{"formula": "C10H12CdN4O4(01-1) surface", "sg": "No. 2", "case": "terminated by H over H (out of CONH), C, H, CO (out of C3O), O (out of CONH), H, Cd and N and, on the other side, terminated by H over N, H, H, CNH (out of CONH), C, H, 2 C (out of C3O), 2 H, C3O, CON (out of CONH), H and N", "xc": "r²SCAN+rVV10", "mean tensile surface stress averaged over directions [N/m]": 0.1}